Computed values

formula	symmetry	theory	remark	mixing energy relative to MnGaGe and MnZnGe in the I4/mmm structure [meV/atom]
Mn2ZnGaGe2	Cmcm, #63	PBEsol	doubtful	-11.09